First-principles data

HfZrO4 (Pc), La on Hf's site next to La on Zr's site, an ordered alloy | hybrid DFT (HSE06) | metastable (0/−1) acceptor level above the valence band 1.45 eV | metastable (0/−1) acceptor level below the conduction band 4.13 eV | metastable (−1/−2) double acceptor level above the valence band 0.86 eV | metastable (−1/−2) double acceptor level below the conduction band 4.72 eV
monoclinic HfO2 (P21/c), S on O's site next to interstitial Li | hybrid DFT (HSE06) (remark: S_O–Li_i(+5) may not be converged; a level of S_O–Li_i may be missing) | metastable (+6/+5) transition level above the valence band 0.20 eV | metastable (+6/+5) transition level below the conduction band 5.48 eV | metastable (+5/+4) transition level above the valence band 1.95 eV | metastable (+5/+4) transition level below the conduction band 3.74 eV
beta-gallium sesquioxide (C2/m, no. 12), C on the O site complexed with Zn on the Ga site (CO–ZnGa) | hybrid DFT (HSE06) | metastable (+1/0) donor level above the valence band 2.53 eV | metastable (+1/0) donor level below the conduction band 1.65 eV
β-trisilicon tetranitride, C on the Si site complexed with a N vacancy defect (CSi–VN) | hybrid DFT (HSE06) (remark: C_Si–v_N can rearrange into a lower defect) | metastable (+3/+2) triple donor level above the valence band 1.23 eV | metastable (+3/+2) triple donor level below the conduction band 4.55 eV | metastable (+2/+1) double donor level above the valence band 0.35 eV | metastable (+2/+1) double donor level below the conduction band 5.42 eV
wurtzite aluminium nitride, Sc on the Al site complexed with a N interstitial (Sc_Al–Nᵢ) | DFT (r2SCAN) | metastable (−2/−3) triple acceptor level above the valence band 3.55 eV
cubic diindium trioxide, C on the O site complexed with Mo on the In site (CO–MoIn) | hybrid DFT (HSE06) (remark: C_O–Mo_In(+6) has rearranged away from the named sites; C_O–Mo_In(+6) may not be converged; the host may rearrange around C_O–Mo_In(+6); a level of C_O–Mo_In may be missing) | metastable (+7/+6) transition level above the valence band 0.35 eV | metastable (+7/+6) transition level below the conduction band 2.25 eV | metastable (+6/+5) transition level above the valence band 1.56 eV | metastable (+6/+5) transition level below the conduction band 1.04 eV
wurtzite GaN (P63mc), O on N's site next to Si on Ga's site | hybrid DFT (HSE06) | metastable (+1/0) donor level above the valence band 3.04 eV | metastable (+1/0) donor level below the conduction band 0.15 eV
HfSiO4 (I41/amd), P on Si's site next to P on Si's site | hybrid DFT (HSE06) (remark: some electrons of P_Si–P_Si(-4) may be the host's own; P_Si–P_Si(-4) may not be converged) | metastable (−3/−4) transition level above the valence band 6.19 eV | metastable (−3/−4) transition level below the conduction band 1.05 eV